r²SCAN predicts that Pd3Pt (P-6m2) has a mean Pt spin magnetic moment including the spin polarization it induces of 0.36 μB.
r2SCAN+rVV10 predicts that Pa2IBr8 (#12) has a principal EFG component Vzz at the I site of 28.2 ×10²¹ V/m², a quadrupole asymmetry parameter for iodine of 0.31, a magnitude of the I quadrupole coupling constant of 469 MHz and a highest I NQR frequency of 138 MHz.